Calculated properties

With r²SCAN, we obtain for Sc₂Pd₂Ga₃ intermetallic (C2/m) a states at the Fermi level of 0.57 per eV per atom.
Calculations on TiTaW14 (Cmmm) with r²SCAN yield a states at the Fermi level of 0.34 per eV per atom.
With r²SCAN, we obtain for Y₃Mg₃Rh₂Ga intermetallic (P-62m) a states at the Fermi level of 0.56 per eV per atom.
Calculations on ytterbium fluoride (YbF₂) (P4₂/mnm) with r²SCAN yield a states at the Fermi level of 0.84 per eV per atom.
Calculations on plutonium antimonide (Pu₃Sb) (Pm-3m) with r2SCAN+rVV10 yield a states at the Fermi level of 3.00 per eV per atom.
Calculations on zirconium thallium sulfide (Zr₃TlS) (Cmcm) with r²SCAN yield a states at the Fermi level of 0.65 per eV per atom.
Calculations on SrMgGa₃ intermetallic (I-4m2) with r²SCAN yield a states at the Fermi level of 0.25 per eV per atom.
Calculations on gadolinium rhodium boride (GdRh₃B₂) (P6/mmm) with r²SCAN yield a states at the Fermi level of 0.50 per eV per atom.
With r²SCAN, we obtain for strontium platinum germanide (Sr₃Pt₄Ge₄) (Immm) a states at the Fermi level of 0.39 per eV per atom.
With r²SCAN, we obtain for NbAgZn₂ intermetallic (P4/mmm) a states at the Fermi level of 0.36 per eV per atom.
Calculations on Ba₆SbI₅ (C2/m) with r2SCAN+rVV10 yield a states at the Fermi level of 0.53 per eV per atom.
Calculations on platinum tin telluride (Pt₂SnTe₃) (P-3m1) with r2SCAN+rVV10 yield a states at the Fermi level of 0.40 per eV per atom.
With r²SCAN, we obtain for Zr₅AuZn₄ intermetallic (P4/mmm) a states at the Fermi level of 0.40 per eV per atom.
Calculations on La4GeSe2S (Imma) with r2SCAN+rVV10 yield a states at the Fermi level of 0.41 per eV per atom.
Calculations on MnCoPt6 (P4/mmm) with r²SCAN yield a states at the Fermi level of 0.85 per eV per atom.
With r²SCAN, we obtain for Sc₄Ir₂Cu₃ intermetallic (P-3m1) a states at the Fermi level of 0.50 per eV per atom.
With r2SCAN+rVV10, we obtain for Y3BiP2 (P-3m1) a states at the Fermi level of 0.25 per eV per atom.
Calculations on Mn₂Pd₇Au₃ intermetallic (Fmmm) with r²SCAN yield a states at the Fermi level of 0.53 per eV per atom.
With r²SCAN, we obtain for nickel platinum silicide (Ni₇PtSi₈) (P-1) a states at the Fermi level of 0.27 per eV per atom.
With r²SCAN, we obtain for YFeIn₄ intermetallic (Cmcm) a states at the Fermi level of 0.49 per eV per atom.
With r²SCAN, we obtain for La2Ni4ZnGe3 (P-4m2) a states at the Fermi level of 0.60 per eV per atom.
With r²SCAN, we obtain for BaOsGa₃ intermetallic (Pm-3m) a states at the Fermi level of 0.37 per eV per atom.
Calculations on VWIrPt intermetallic (Pmmm) with r²SCAN yield a states at the Fermi level of 0.49 per eV per atom.
Calculations on Ta₃Mo intermetallic (Pmma) with r²SCAN yield a states at the Fermi level of 0.86 per eV per atom.